Simulation summary

Formula	Space group	Case	Functional	Remark	Result
YSbO2S	P3m1, No. 156	-	RS-DDH	-	theoretical band gap 2.77 eV
ScInGaTiO6	R3	-	LDA	-	magnetic moment 0.09 μB per atom
C14H11LiO4	P-1, No. 2	Cl dopant on an O site (Cl_{O}), crystallographic site 2i, (x, y, z) = (0.34, 0.28, 0.1)	DD-RSH-CAM	-	transition level above valence band (+1/0) 3.61 eV; transition level below conduction band (+1/0) 2.53 eV; transition level above valence band (0/-1) 5.70 eV; transition level below conduction band (0/-1) 0.44 eV
KRbSrZn2Se4	Cm	-	PBEsol	-	lowest optical phonon at the zone centre (negative if imaginary) 48.10 cm⁻¹; mean electronic relative permittivity 5.083; long-wavelength refractive index (mean over directions) 2.255
SrLa2Re4O12	Pmm2, No. 25	-	HSE06	-	density 8.72 g/cm³
Na3B7O12	P-1, No. 2	-	r2SCAN	-	elastic constant (C11) 134 GPa; elastic constant (C12) 40.8 GPa; elastic constant (C13) 11.9 GPa; elastic constant (C22) 95.0 GPa; elastic constant (C23) 24.8 GPa; elastic constant (C33) 69.4 GPa
Cs3CdBr5	I4/mcm	-	r2SCAN+rVV10	-	bulk modulus 14 GPa
BaMn(BO3)2	R-3, No. 148	-	r2SCAN+U	-	mean Bader charge (Ba) 1.68 e; mean Bader charge (Mn) 2.11 e; mean Bader charge (B) 2.41 e; mean Bader charge (O) -1.44 e
Bi2ZnF12	P-1, No. 2	-	r2SCAN+rVV10	-	formation energy -2.14 eV per atom
Ca2AgAu2Zn	Ibam, No. 72	-	r2SCAN	-	permittivity at 633 nm (ε1) -11; permittivity at 633 nm (ε2) 17
Sc2PdPtGa4	Amm2, No. 38	-	r2SCAN	-	elastic constant (C11) 158 GPa; elastic constant (C12) 114 GPa; elastic constant (C13) 78.1 GPa; elastic constant (C22) 210 GPa; elastic constant (C23) 80.9 GPa; elastic constant (C33) 218 GPa
Cu2PdAuSn2	P4/nmm, No. 129	(2+2) SL	MACE-MPA-0 (machine-learned potential)	-	shear modulus (Hill average) 22.88 GPa; Young's modulus (Hill average) 63.17 GPa; Poisson's ratio (Hill average) 0.381; longitudinal speed of sound in a polycrystal 3.402 km/s; transverse speed of sound in a polycrystal 1.494 km/s; elastic Debye temperature 191.5 K
Pd8Pt2Al	C2/m, No. 12	-	r2SCAN	-	unscreened plasma energy of free electrons 4.12 eV; least unscreened plasma energy over polarisations 3.80 eV; plasmonic quality −ε1/ε2 at 633 nm 0.85; sunlight absorbed by an opaque piece 26 %; daylight through a 10 nm film 22 %; width of hyperbolic range 0.00 eV
TiCu9	C2/m, No. 12	-	r2SCAN	-	permittivity at 633 nm (ε1) -6.8; permittivity at 633 nm (ε2) 31
PbGe2Si2	R3m	on the lattice of SnGe2Si2	HISS	doubtful	theoretical band gap 0.35 eV
MgAg2Ga2	R-3m, No. 166	-	r2SCAN	-	interband ε2 (0.5 eV) 45; interband ε2 (0.75 eV) 37; interband ε2 (1 eV) 25; interband ε2 (1.25 eV) 31; interband ε2 (1.5 eV) 32; interband ε2 (2 eV) 26
Sr4Fe4O11	Cmmm, No. 65	S dopant on an O site (S_{O}) (site 1 of 3), substituted fraction x = 1/22	HSE06	not the ground state	density of states within about 0.4 eV of the Fermi level 0.001 states/eV per atom; net spin moment of the cell 34 μB; largest spin moment on one atom 4.123 μB
Ba2In	Pnma, No. 62	(100) face, 7.8 Å thick	r2SCAN	-	mean distance to the nearest neighbour 3.616 Å; distance between the film's outermost nuclei 7.480 Å; shortest distance between two atoms 3.460 Å
YAg3P2S8	C2/c, No. 15	(110) face, top layer AgS, then Ag and S	r2SCAN	-	outer atoms move out from slab middle (S) 0.04 Å; outer atoms move out from slab middle (Ag) -0.78 Å
ordered BaGe0.5Si1.5O5	P21, No. 4	-	r2SCAN shifted to the HSE06 gap	-	refractive index at 589 nm (nearly perpendicular to the bc plane) 1.63; refractive index at 589 nm (at 4° from c) 1.64; refractive index at 589 nm (along b) 1.66
Sc5O2	C2/c, No. 15	-	r2SCAN	-	nearest neighbours (Sc–O) 2.20 Å
Tl(0001)/1L SnS	-	-	r2SCAN+rVV10	-	unrelaxed work of separation 0.501 J/m²; spacing 3.11 Å; work function of the contact 3.61 eV; change of vacuum level on adding the sheet 0.126 eV
Y2ScCrS6	P21/c, No. 14	(10-1) face, top layer S, then S and S	r2SCAN	-	empty surface states below conduction bottom 0.18 eV; tensile surface stress averaged over directions 1.1 N/m
Y3NiZn2Al3	P-62m, No. 189	-1% [0001] uniaxial strain	MACE-MPA-0 (machine-learned potential)	-	energy relative to the unstrained cell 0.453 meV/atom; uniaxial stress, positive in tension -0.715 GPa